First-principles data

According to r2SCAN+rVV10, a (100)-oriented PrRbS3Zn surface (Pnma) has a specific surface energy of 0.68 J m-2.
According to r2SCAN+rVV10, a (001)-oriented AgBaLiSiTe4 surface (I-4) has a specific surface energy of 0.45 J m-2.
At the r2SCAN level, a (001)-oriented Nb2O7Sr3 surface (I4/mmm) shows a specific surface energy of 0.85 J m-2.
According to LDA, a (10-11)-oriented N4Sc3Zr2 surface (R-3m) (d_slab = 8.3 Å) (remark: doubtful: it includes the strain energy of another functional's geometry) has a specific surface energy of 2.99 J m-2.
According to r2SCAN, a (0001)-oriented TeZr8 surface (P-6m2) has a specific surface energy of 1.07 J m-2.
According to r2SCAN, a (001)-oriented GeMg6O8 surface (Cmcm) has a specific surface energy of 1.12 J m-2.
At the r2SCAN+rVV10 level, a (110)-oriented Bi4Sc5Te surface (I4/m) (top layer half a layer of ScTe, then ScBi) shows a specific surface energy of 0.92 J m-2.
At the vdW-DF2 level, a (001)-oriented Bi4Sc5Se surface (I4/mmm) (d_slab = 14.6 Å) (remark: doubtful: it includes the strain energy of another functional's geometry) shows a specific surface energy of 0.41 J m-2.
At the r2SCAN level, the (14-50) surface of Ba6SrBr14 (R-3) shows a specific surface energy of 0.24 J m-2.
According to r2SCAN, a (011)-oriented CuGaS4Zn2 surface (P222_1) has a specific surface energy of 0.55 J m-2.
At the r2SCAN level, a (110)-oriented CuInMn2 surface (F-43m) shows a specific surface energy of 1.18 J m-2.
At the r2SCAN+rVV10 level, a (20-1)-oriented CoSi2Zr2 surface (C2/m) shows a specific surface energy of 2.11 J m-2.
At the r2SCAN level, a (010)-oriented Cu2HgS3SiTe surface (Cm) shows a specific surface energy of 0.39 J m-2.
At the r2SCAN level, a (112)-oriented Ru2Ta surface (Pnma) shows a specific surface energy of 3.01 J m-2.
At the r2SCAN+rVV10 level, the (211) surface of Be2SbI (I-42d) (remark: may be polar) shows a specific surface energy of 0.60 J m-2.
According to r2SCAN, a (110)-oriented Sr4Zn surface (I4/mmm) has a specific surface energy of 0.42 J m-2.
According to r2SCAN+rVV10, a (010)-oriented Sm(NH2SO3)3·H2O surface (P-1) (top layer H, then N) has a specific surface energy of 0.21 J m-2.
At the r2SCAN level, a (133)-oriented Ga3Sb3Ti10 surface (Fmm2) shows a specific surface energy of 1.74 J m-2.
At the r2SCAN level, a (102)-oriented barium orthotitanate surface (P2_1/c) shows a specific surface energy of 0.71 J m-2.
According to r2SCAN+rVV10, the (0001) surface of Sb2Te (R-3m) has a specific surface energy of 0.19 J m-2.
According to r2SCAN+rVV10, a (010)-oriented ordered MgTe0.75S0.25 surface (Pmn2_1) (top layer Mg, then Te) has a specific surface energy of 0.51 J m-2.
According to r2SCAN, a (111)-oriented Ba4Ce2In2O11 surface (Pm) (remark: may be polar) has a specific surface energy of 0.90 J m-2.
According to r2SCAN, the (112) surface of LiDy2Ir2 (Immm) has a specific surface energy of 1.33 J m-2.
At the r2SCAN+rVV10 level, a (110)-oriented CdHg2Se2Te surface (Cmc2_1) shows a specific surface energy of 0.29 J m-2.